Computed values

We ran HSE06 + SOC on GaAsSb (93.75% Sb)/AlGaSb (18.75% Al) grown on GaSb(001) and found that its electron barrier from the first layer into the second is 0.225 eV, its hole barrier from the first layer into the second is 0.075 eV, its calculated first layer's gap is 0.500 eV and its calculated second layer's gap is 0.800 eV.
When In0.875Ga0.125P0.875Sb0.125/In0.25Ga0.75P0.25Sb0.75 grown on In0.875Ga0.125As(001) is calculated with HSE06 + SOC, the electron barrier from the first layer into the second is 0.275 eV, the hole barrier from the first layer into the second is -0.529 eV, the calculated first layer's gap is 0.822 eV and the calculated second layer's gap is 0.567 eV.
When In0.4375Ga0.5625Sb/Al0.9375Ga0.0625Sb on Al0.75Ga0.25Sb(110) is calculated with HSE06 + SOC, the electron barrier from the first layer into the second is 0.576 eV, the hole barrier from the first layer into the second is 0.614 eV and the calculated second layer's gap is 1.482 eV.
We ran HSE06 + SOC on germanium/Al0.0625Ga0.9375As0.6875P0.125Sb0.1875 grown on GaAs(110) (remark: this method failed a lab check: barrier for electrons) and found that its electron barrier from the first layer into the second is 0.151 eV.